DFT results

Compound; Symmetry; System; Method; Result
SrBi2S6; P-31m; -; PBEsol; lowest Γ-point phonon frequency excluding acoustic modes (imaginary reported as negative) -25.75 1/cm
CoP contact to ZnO(000-1); -; -; r2SCAN; interface energy E_int 1.12 J/m²
A-site-ordered perovskite CaCu3Mn4O12; -; -; r2SCAN+U; "F_vib including zero-point energy at 50 K 71 meV atom⁻¹; F_vib including zero-point energy at 100 K 71 meV atom⁻¹; F_vib including zero-point energy at 200 K 64 meV atom⁻¹; F_vib including zero-point energy at 298 K 51 meV atom⁻¹; F_vib including zero-point energy at 600 K -24 meV atom⁻¹; F_vib including zero-point energy at 1000 K -179 meV atom⁻¹"
ZnCoON; P4/nmm; -; HSE06; "ε_∞ 6.30; index of refraction (n) 2.51; Δn 0.250; reflectance R (hν < E_g) 0.185; electronic polarisability 7.22 Å³ per formula unit"
Ca2CuAg3; Fmmm; -; r2SCAN; "average net Bader charge per Ca atom 1.40 e; average net Bader charge per Cu atom -0.51 e; average net Bader charge per Ag atom -0.76 e"
Hf2V3Rh; R-3m; Zr dopant on a Hf site, 1-in-8 replacement; PBEsol; energy of substitution 0.11 eV
HfTiS2Se2; P2/m; two-dimensional (2D) nanosheet, 2 monolayers; r2SCAN+D3(BJ); surface EA 5.63 eV
BaZnIn3; I-4m2; -; r2SCAN; lowest Γ-point phonon frequency excluding acoustic modes (imaginary reported as negative) 25.58 1/cm
MgLa2GeO6; R-3; +3% strain along [11-20], no Poisson relaxation; PBEsol; "E_strain 8.712 meV atom⁻¹; axial stress under uniaxial loading (tensile positive) 7.775 GPa"
C18H26Mo4N6O14; P-1; -; HSE06; "computed minimum vertical gap between the valence and conduction bands 3.83 eV; computed band gap with SOC 3.83 eV"
Co5Ni5Pt2; C2/m; -; r2SCAN; electronic density of states at the Fermi level N(E_F) 0.64 per eV per atom
C5H6N10O; P-1; -; r2SCAN+rVV10; "second-order elastic constant C24 -8.2 GPa; second-order elastic constant C25 -6.1 GPa; second-order elastic constant C26 2.0 GPa; second-order elastic constant C34 -11.4 GPa; second-order elastic constant C35 1.3 GPa; second-order elastic constant C36 2.6 GPa"